DFT results

Task: estimate the WC result for sodium lead sulfide (Na2Pb2S3) [C2/m, monoclinic].
Answer: volume of the unit cell (Z = 2) 396.2 Å³

Q: What does MACE-MPA-0 (machine-learned potential) give for tin carbide (Sn7C) [P-43m, cubic]?
A: The unit cell volume is 234.9 Å³ and the number of atoms in the cell is 8.

Task: estimate the SCAN result for cubic vacancy-ordered double perovskite Rb2TeI6.
Answer: volume of the conventional unit cell 1606 Å³ and number of atoms in the cell 36

Task: estimate the PBEsol+D3(BJ) result for Ga2SeS [P-3m1, trigonal].
Answer: unit-cell volume 175.4 Å³ and number of formula units Z 2